AuTa in Pmma was studied in DFT (PBEsol), where its lowest optical phonon at the zone centre (negative if imaginary) equals 57.15 cm⁻¹.